Computed values

KCaPt6B2 (space group P6/mmm)
functional: r²SCAN+rVV10
density: 13.72 g/cm³
energy above competing phases: 41 meV/atom
cohesive energy: 5.78 eV/atom
states at Fermi level: 0.25 per eV per atom

TaB6 (space group P-3m1)
functional: r2SCAN
density: 7.13 g/cm³
energy above competing phases: 207 meV/atom
cohesive energy: 6.58 eV/atom
states at Fermi level: 0.12 per eV per atom

AuSi4 (space group Ccce)
functional: r2SCAN
density: 6.321 g/cm³
mean distance to the nearest neighbour: 2.452 Å
lattice constant a: 5.597 Å
lattice constant b: 10.30 Å
lattice constant c: 5.639 Å
mean distance from the Si site to its 4 nearest neighbours: 2.512 Å

PtPN (space group P213)
functional: HSE06
density: 11.03 g/cm³
mean distance to the nearest neighbour: 1.846 Å
lattice constant a: 5.249 Å
mean distance from N to its nearest neighbour: 1.665 Å
mean distance from P to its nearest neighbour: 1.665 Å

amorphous Si65P17B13Y5 oxide
functional: r²SCAN+rVV10
remark: a learned potential made the glass
density: 2.400 g/cm³
Young's modulus: 58.179 GPa
mean coordination of the cations: 3.946
mean bond length: 1.618 Å
formation energy: -2.820 eV/atom

Mg4In4Sn (space group Cm)
functional: r2SCAN
density: 5.282 g/cm³
mean distance to the nearest neighbour: 3.106 Å
lattice constant a: 13.86 Å
lattice constant b: 4.416 Å
lattice constant c: 9.545 Å
β of the conventional cell: 133.4 °

HfRuP (space group Pnma)
functional: r2SCAN
density: 11.54 g/cm³
energy above competing phases: -116 meV/atom
cohesive energy: 6.54 eV/atom
states at Fermi level: 0.59 per eV per atom

ScMnSi (space group Pnma)
functional: PBEsol
density: 4.718 g/cm³
mean distance to the nearest neighbour: 2.484 Å
lattice constant a: 6.586 Å
lattice constant b: 3.631 Å
lattice constant c: 7.534 Å
mean distance from the Si site to its 9 nearest neighbours: 2.590 Å
measured: ScMnSi (Fe2P type, P-62m): density = 4.44 g/cm³ (X-ray density, X-ray diffraction)

PdPtCoTe6 (space group P312)
functional: PBEsol
density: 8.916 g/cm³
mean distance to the nearest neighbour: 2.573 Å
lattice constant a: 6.857 Å
lattice constant c: 5.150 Å
mean distance from the Co site to its 6 nearest neighbours: 2.541 Å

Ti3Fe (space group P63/mmc)
functional: PBEsol
density: 5.631 g/cm³
mean distance to the nearest neighbour: 2.532 Å
lattice constant a: 5.825 Å
lattice constant c: 4.003 Å
mean distance from the Ti site to its 12 nearest neighbours: 2.779 Å

Zr5Bi2As (space group Pnma), no spin
functional: r²SCAN+rVV10
density: 8.88 g/cm³
cohesive energy: 5.48 eV/atom
states at Fermi level: 0.702 per eV per atom

calcium perrhenate (CaRe2O8) (space group C2/m)
functional: r²SCAN+D3(BJ)
density: 5.176 g/cm³
mean distance to the nearest neighbour: 1.777 Å
mean distance from Re to its 4 nearest neighbours: 1.726 Å
measured: CaRe2O8 (phase not stated): density = 4.94 g/cm³

Zr36Ni11SnN12 (space group Pmm2)
functional: r2SCAN
density: 7.13 g/cm³
energy above competing phases: 15 meV/atom
cohesive energy: 6.32 eV/atom
states at Fermi level: 0.54 per eV per atom

CdSnSbP (space group I212121)
functional: r²SCAN+rVV10
density: 5.40 g/cm³
energy above competing phases: 44 meV/atom
cohesive energy: 2.85 eV/atom

amorphous Nb39Hf33Zr28 oxide
functional: r²SCAN+rVV10
remark: a learned potential made the glass
density: 6.302 g/cm³
Young's modulus: 121 GPa
mean coordination of the cations: 6.19
mean bond length: 2.072 Å
formation energy: -3.34 eV/atom

beta-PbO2 (space group P42/mnm)
functional: r2SCAN
density: 9.39 g/cm³
measured: density = 9.63 g/cm³ (plattnerite, calculated from X-ray cell)

Ge28Si24As8Se40 glass
functional: r²SCAN+rVV10
remark: a learned potential made the glass
density: 4.155 g/cm³
Young's modulus: 39.460 GPa
mean coordination: 3.123
mean bond length: 2.405 Å
formation energy: -0.134 eV/atom

non-crystalline Zr67W28Ir5
functional: r2SCAN
remark: a learned potential made the glass; some cells are partly ordered
density: 9.79 g/cm³

amorphous Hf58Sc23Si14Al5 oxynitride with 50% N
functional: r²SCAN+rVV10
remark: a learned potential made the glass
density: 7.61 g/cm³

(TiO2)0.818(Ta2O5)0.105(BaO)0.077 glass
functional: r²SCAN+rVV10
remark: a learned potential made the glass
density: 5.02 g/cm³

Ni5GaSi (space group P4/mmm)
functional: r2SCAN
density: 8.050 g/cm³
mean distance to the nearest neighbour: 2.328 Å
lattice constant a: 3.631 Å
lattice constant c: 6.123 Å
mean distance from the Ga site to its 12 nearest neighbours: 2.520 Å

Y4ZnTe3 (space group Cmmm)
functional: r²SCAN+rVV10
density: 5.92 g/cm³
energy above competing phases: 27 meV/atom
cohesive energy: 4.60 eV/atom
states at Fermi level: 0.33 per eV per atom

SrPdAuSn2 (space group I-4m2)
functional: r2SCAN
density: 8.47 g/cm³

ZrCo6Ge6 (space group P6/mmm)
functional: r2SCAN
density: 8.72 g/cm³
energy above competing phases: 60 meV/atom
cohesive energy: 4.59 eV/atom
states at Fermi level: 0.52 per eV per atom
measured: density = 8.45 g/cm³